Ti3SBr4Cl3 (P3)
functional: r2SCAN+U+rVV10 shifted to the HSE06 gap
refractive index extrapolated to infinite wavelength: 2.17
ion-clamped dielectric constant: 4.70
refractive index at 589 nm: 2.37
optical birefringence (λ → ∞): 0.176
Δn(589 nm): 0.336
direct absorption onset at α = 1 μm⁻¹: 2.42 eV

AlAgZr2 (P4/mmm)
functional: DFT-PBEsol
remark: without LO-TO splitting
highest optical phonon frequency at Γ: 301 1/cm

GaAl3O6 (P-1), interstitial Al
functional: r2SCAN with HSE06 band edges
remark: further charges may be stable
emission linewidth at 300 K for hole capture by the +1 charge state: 0.85 eV

Sc2HfNi4Si4 (Immm)
functional: DFT-r2SCAN
Ni–Si nearest-neighbor distance: 2.33 Å
Hf–Si nearest-neighbor distance: 2.73 Å
Sc–Si nearest-neighbor distance: 2.73 Å

Ta5Mo4Cr (P4/mmm)
functional: DFT-r2SCAN
elastic tensor component C11: 375 GPa
elastic tensor component C12: 141 GPa
elastic tensor component C13: 151 GPa
elastic tensor component C33: 372 GPa
elastic tensor component C44: 57.9 GPa
elastic tensor component C66: 63.3 GPa

AgPd14Ni (Amm2)
functional: DFT-r2SCAN
computed band gap: 0.00 eV

BiYBa2O6 (C2/m)
functional: DFT-r2SCAN
mass density: 7.00 g/cm^3

Zr5AlPb2 (I4/mcm)
functional: DFT-r2SCAN
EFG V_zz (Al): 1.52 ×10²¹ V/m²
EFG asymmetry parameter η at the Al site: 0.00
magnitude of e²qQ/h at the Al site: 5.40 MHz
maximum aluminum nuclear quadrupole resonance (NQR) frequency: 1.62 MHz
EFG V_zz (Pb): 24.9 ×10²¹ V/m²
EFG asymmetry parameter η at the Pb site: 0.87

GeNb3C3Sn (Pmm2), +1.5% biaxial strain in the (001) plane, other dimensions held
functional: rVV10
lowest Γ-point phonon frequency excluding acoustic modes (imaginary reported as negative): 40.70 1/cm

R-3m Sb(0001) on Pm-3m TbHg(110)
functional: r2SCAN+rVV10
W_sep: 1.18 J m⁻²
smallest cross-interface atomic separation: 2.84 Å
contact potential difference (CPD): 0.372 eV

MoS2, interstitial Ti diffusion, bulk 2H, doubly positive, unpaired electrons: 2
functional: DFT-HSE06
remark: r2SCAN's barrier changed by -0.16 eV from the smaller supercell to the larger, so it may not be converged in the cell's size; this method missed its lab check
E_m in the (0 0 1) plane: 1.04 eV

W2PbO8 (P2/c), (11-3) face
functional: DFT-r2SCAN
surface energy γ: 0.61 J m⁻²